Computed values

ScAl₇N₈ in No. 8, interstitial N (Nᵢ), under the most favorable growth conditions for the defect by r2SCAN with HSE06 band edges → defect formation energy with EF halfway between the VBM and CBM 4.75 eV
CaMgSi in No. 62, Mg on the Ca site (MgCa), under the most favorable growth conditions for the defect by r2SCAN with HSE06 band edges → defect formation energy with EF halfway between the VBM and CBM 0.33 eV
HgCd₂S₃ in No. 36, vacant S site (VS), Wyckoff 4a (0, 0.17, 0.62), at the chemical potential limit that most favors the defect by r2SCAN+rVV10 with HSE06 band edges (remark: further charges may be stable) → defect formation energy with EF halfway between the VBM and CBM 1.32 eV
chalcostibite CuSbS₂, H at an interstitial site (Hᵢ), under the most favorable growth conditions for the defect by r2SCAN+rVV10 with HSE06 band edges → defect formation energy with EF halfway between the VBM and CBM 1.47 eV